Computed values

1. Mo2IrRh in Pmm2: PBEsol lowest optical phonon at the zone centre (negative if imaginary) 94.12 cm⁻¹, electron-phonon coupling constant λ 0.470, electrons' mean free path at 300 K 7.108 nm
2. Sr3Ga2O6 in I4/mmm, no. 139: HSE06 calculated least direct gap 3.57 eV, calculated band gap with spin-orbit coupling 2.85 eV